formula & space group & theory & result \\
\hline
V$_2$NiSi & P4/mmm & SevenNet-l3i5 (machine-learned potential) & unit-cell volume (4 atoms) 48.93 Å³; volume per atom 12.23 Å³ \\
tundrite-(Ce) (Na$_2$Ce$_2$TiSiO$_6$(CO$_3$)$_2$) & - & r²SCAN+U & volume of the conventional unit cell (40 atoms) 486.0 Å³ \\
Cd$_2$Ga$_2$S$_5$ & P-3m1 & HSE06+D3 & unit cell volume (9 atoms) 193.1 Å³; volume per atom 21.45 Å³ \\
ScRuIn & Cmcm & r²SCAN & cell volume (Z = 4) 223.0 Å³; volume per atom 18.58 Å³ \\
DyMnSi & Pnma & r²SCAN & volume of the unit cell (12 atoms) 227.6 Å³; volume per atom 18.97 Å³ \\
Sc$_5$AlN$_6$ & C2/m & PBE & unit cell volume (Z = 2) 264.7 Å³ \\
RbKAuBr$_4$ & Pmmm & LDA & cell volume (Z = 1) 220.5 Å³; volume per atom 31.50 Å³ \\
Ba$_3$WO$_6$ & R-3 & HSE06 & unit cell volume (hexagonal axes) 1102 Å³; number of atoms in the cell 60 \\
ZrB & Cmcm & r²SCAN & unit cell volume (Z = 4) 108.3 Å³ \\
Se4 Ta1 Y1 & C2/c & PBEsol & cell volume (Z = 4) 574.1 Å³ \\
V$_2$MnFe$_5$ & P4/mmm & r²SCAN & unit cell volume (Z = 1) 97.68 Å³ \\
RhPdIn2 & Fm-3m & r²SCAN-L & cell volume (Z = 4) 276.6 Å³ \\